DFT results

According to DFT-PBEsol, Zr₃Bi in P6₃/mmc, #194 has a unit cell volume (Z = 2) of 177.6 Å³ and a volume per atom of 22.20 Å³.